With r²SCAN, we obtain for TiZnIn₂ (space group P4/mmm) a single-crystal elastic constant C11 of 170 GPa, a single-crystal elastic constant C12 of 54.6 GPa, a single-crystal elastic constant C13 of 57.8 GPa, a single-crystal elastic constant C33 of 167 GPa, a single-crystal elastic constant C44 of 51.7 GPa and a single-crystal elastic constant C66 of 56.1 GPa.
With r²SCAN, we obtain for Y₂Pd₄CuGa₃ (space group P-4m2) a single-crystal elastic constant C11 of 134 GPa, a single-crystal elastic constant C12 of 116 GPa, a single-crystal elastic constant C13 of 106 GPa, a single-crystal elastic constant C33 of 163 GPa, a single-crystal elastic constant C44 of 31.4 GPa and a single-crystal elastic constant C66 of 46.7 GPa.
With r2SCAN+rVV10, we obtain for YInSeS (space group P-6m2) a single-crystal elastic constant C11 of 78.1 GPa, a single-crystal elastic constant C12 of 27.6 GPa, a single-crystal elastic constant C13 of 27.8 GPa, a single-crystal elastic constant C33 of 88.6 GPa and a single-crystal elastic constant C44 of 23.0 GPa.
With r²SCAN, we obtain for RhOF (space group P2₁) a single-crystal elastic constant C46 of 14.8 GPa.
Calculations on C9H9Br3N2O3 (space group P-1) with r2SCAN+rVV10 yield a single-crystal elastic constant C24 of 5.7 GPa, a single-crystal elastic constant C25 of 1.7 GPa, a single-crystal elastic constant C26 of 7.4 GPa, a single-crystal elastic constant C34 of -0.9 GPa, a single-crystal elastic constant C35 of -0.7 GPa and a single-crystal elastic constant C36 of -4.0 GPa.
With r²SCAN, we obtain for Dy2MgSi2 (space group P4/mbm) a single-crystal elastic constant C11 of 143 GPa, a single-crystal elastic constant C12 of 45.0 GPa, a single-crystal elastic constant C13 of 56.6 GPa, a single-crystal elastic constant C33 of 145 GPa, a single-crystal elastic constant C44 of 87.1 GPa and a single-crystal elastic constant C66 of 76.1 GPa.
With r²SCAN, we obtain for BaCaZn2Si2 (space group P-3m1) a single-crystal elastic constant C11 of 131 GPa, a single-crystal elastic constant C12 of 19.1 GPa, a single-crystal elastic constant C13 of 33.1 GPa, a single-crystal elastic constant C33 of 67.2 GPa, a single-crystal elastic constant C44 of 39.1 GPa and a single-crystal elastic constant C14 of 6.4 GPa.
Calculations on Pr₂Mn₃Sb₄S₁₂ (space group P-1) with r²SCAN yield a single-crystal elastic constant C24 of 2.0 GPa, a single-crystal elastic constant C25 of -5.2 GPa, a single-crystal elastic constant C26 of -5.3 GPa, a single-crystal elastic constant C34 of 2.4 GPa, a single-crystal elastic constant C35 of -5.1 GPa and a single-crystal elastic constant C36 of -2.9 GPa.
Calculations on Mg8Pd (space group I4/mmm) with r²SCAN yield a single-crystal elastic constant C11 of 53.4 GPa, a single-crystal elastic constant C12 of 39.1 GPa, a single-crystal elastic constant C13 of 43.0 GPa, a single-crystal elastic constant C33 of 59.5 GPa, a single-crystal elastic constant C44 of 52.7 GPa and a single-crystal elastic constant C66 of 46.8 GPa.
Calculations on C12H12CdI2N2 (space group C2/c) with r2SCAN+rVV10 yield a single-crystal elastic constant C44 of 2.4 GPa, a single-crystal elastic constant C55 of 11.9 GPa, a single-crystal elastic constant C66 of 2.2 GPa, a single-crystal elastic constant C15 of 3.4 GPa, a single-crystal elastic constant C25 of -1.7 GPa and a single-crystal elastic constant C35 of 3.5 GPa.
With r2SCAN+U, we obtain for Co₂VO₃(PO₄) (space group Cm) a single-crystal elastic constant C11 of 195 GPa, a single-crystal elastic constant C12 of 85.5 GPa, a single-crystal elastic constant C13 of 103 GPa, a single-crystal elastic constant C22 of 179 GPa, a single-crystal elastic constant C23 of 115 GPa and a single-crystal elastic constant C33 of 203 GPa.
Calculations on Ba₈SbP₄ (space group F-43m) with r2SCAN+rVV10 (remark: elastically unstable) yield a single-crystal elastic constant C11 of 19.2 GPa, a single-crystal elastic constant C12 of 20.7 GPa and a single-crystal elastic constant C44 of 6.4 GPa.